DFT results

* B3 AgBr: HSEsol unit cell volume (Z = 4) 235.2 Å³
* trigonal Zn2SeTe (P3m1): Stillinger-Weber (force field) unit cell volume 102.6 Å³, number of formula units Z 1
* rhombohedral Li3GdH6 (R-3): r2SCAN+rVV10 unit cell volume (hexagonal axes) 647.4 Å³, number of formula units Z 6
* 4H-SiC (P63mc): PET-OMAD-S (machine-learned potential) unit cell volume 82.81 Å³, number of formula units Z 4
* orthorhombic CuMgAlAs2 (Pmmm): DFT-LDA unit cell volume (Z = 1) 105.8 Å³
* tetragonal LiAgCl2 (P4/mmm): MACE-MPA-0+D3(BJ) (machine-learned potential) unit cell volume (Z = 1) 78.08 Å³, volume per atom 19.52 Å³
* orthorhombic Hf3AsN (Cmcm): r2SCAN meta-GGA unit cell volume (Z = 4) 319.8 Å³
* rhombohedral Hf2Mo3Pt (R-3m): PET-OMAD-S (machine-learned potential) unit cell volume (hexagonal axes) 310.6 Å³, number of atoms in the cell 18
* tetragonal MgHgZn2Se4 (I-42m): PET-OMat-S+D3(BJ) (machine-learned potential) unit cell volume 400.4 Å³, number of atoms in the cell 16, volume per atom 25.02 Å³
* orthorhombic Sr2Si5N8 (Pmn21): SCAN unit cell volume 361.8 Å³, number of formula units Z 2
* trigonal RbFeGaF6 (P312): HSE06 hybrid DFT unit cell volume (9 atoms) 152.8 Å³, volume per atom 16.98 Å³
* Mg4GaNbO8 (F-43m): r2SCAN meta-GGA unit cell volume 595.5 Å³, number of atoms in the cell 56
* hexagonal Sc5Pb3 (P63/mcm): r2SCANh unit cell volume (Z = 2) 386.1 Å³
* rhombohedral PBr7Cl10 (R3): r2SCAN+D3 unit cell volume (hexagonal axes) 1605 Å³, number of atoms in the cell 54
* InHSe (P-1): rev-vdW-DF2 unit cell volume (6 atoms) 151.8 Å³
* monoclinic Cs3BAs2 (C2/c): r2SCAN meta-GGA unit cell volume 953.7 Å³, number of atoms in the cell 24
* MnIn17Ga18As35Te (Pm): r2SCAN+rVV10 unit cell volume 1821 Å³, number of atoms in the cell 72
* hexagonal ordered CdS0.5Se0.5 (P63mc): Stillinger-Weber (force field) unit cell volume (8 atoms) 209.8 Å³, volume per atom 26.23 Å³
* Ba2Zn2O2SeTe (P3m1): r2SCAN+D3(BJ)-ATM unit cell volume 193.1 Å³, number of atoms in the cell 8, volume per atom 24.14 Å³
* tetragonal V2Al (I4/mmm): r2SCAN meta-GGA unit cell volume 84.18 Å³, number of formula units Z 2, volume per atom 14.03 Å³
* Hf5ZrFeAs2 (Amm2): r2SCAN meta-GGA unit cell volume 337.3 Å³, number of formula units Z 2
* monoclinic BiNbO4 (P21): r2SCAN+D3 unit cell volume 164.4 Å³, number of atoms in the cell 12
* orthorhombic Sn (Imma): r2SCAN meta-GGA unit cell volume 110.3 Å³, number of atoms in the cell 4
* orthorhombic SnGe3O8 (Pmmm): SevenNet-0 (machine-learned potential) unit cell volume 126.0 Å³, number of formula units Z 1, volume per atom 10.50 Å³
* ZrPdIn (Cmcm): r2SCAN meta-GGA unit cell volume 232.5 Å³, number of atoms in the cell 12
* monoclinic Be2Si2BiSb3 (C2): SCAN+rVV10 unit cell volume (16 atoms) 398.2 Å³
* C12H13NO3S (P21): r2SCAN+rVV10 unit cell volume 587.4 Å³, number of formula units Z 2
* rhombohedral ZnHfO3 (R-3): PET-OMat-S (machine-learned potential) unit cell volume (hexagonal axes) 356.1 Å³, number of atoms in the cell 30
* hexagonal YPdP (P63/mmc): GGA-PBEsol unit cell volume (6 atoms) 109.6 Å³
* hexagonal U5Ge3C (P63/mcm): r2SCAN meta-GGA unit cell volume (Z = 2) 390.2 Å³, volume per atom 21.68 Å³
* BaCu (R-3m): r2SCAN meta-GGA unit cell volume (hexagonal axes, Z = 6) 430.9 Å³, volume per atom 35.91 Å³
* tetragonal Ba5Ga (P4/mmm): PET-OMat-S (machine-learned potential) unit cell volume (Z = 1) 321.0 Å³, volume per atom 53.50 Å³